DFT results

Q: What does DFT (r2SCAN) give for orthorhombic Tm₆Ni₂Sn (space group Immm)?
A: The colour CIELAB (L*) is 77, the colour CIELAB (a*) is 1, the colour CIELAB (b*) is 4 and the colour CIELAB (C*) is 4.

Q: What does DFT (r2SCAN) give for tetragonal RuIr₅Ga₄ (space group P4/mmm)?
A: The states at the Fermi level per eV per atom of its element (Ru 4d) is 1.19, the states at the Fermi level per eV per atom of its element (Ir 5d) is 0.50, the states at the Fermi level per eV per atom of its element (Ga 4s) is 0.033 and the states at the Fermi level per eV per atom of its element (Ga 4p) is 0.11.

Task: estimate the r2SCAN+rVV10 result for monoclinic BiSb₃Se₆ (space group P2₁/m).
Answer: bulk modulus 30 GPa

Task: estimate the r2SCAN+U result for triclinic K₂AgCoF₆ (space group P-1).
Answer: nearest neighbours (Co–F) 1.90 Å, nearest neighbours (Ag–F) 2.35 Å and nearest neighbours (K–F) 2.71 Å